First-principles data

K2Mg2SbAs (space group P4mm) was studied in r2SCAN+rVV10, where its formation enthalpy equals -0.8 eV per atom.